{"compound": "film of TiN(001) on CaTiO₃(100)", "method": "r2SCAN+rVV10", "film–substrate separation [Å]": 1.83}
{"compound": "film of Au(001) on diamond-type C(001)", "method": "r2SCAN+rVV10", "film–substrate separation [Å]": 1.95}
{"compound": "Cu(111) on Ti-ended CaTiO3(010) (orthorhombic perovskite structure)", "method": "r2SCAN+rVV10", "film–substrate separation [Å]": 1.93}
{"compound": "Pt(111) on Ta2C(01−12) (anti-CdI2 structure)", "method": "r2SCAN+rVV10", "film–substrate separation [Å]": 1.72}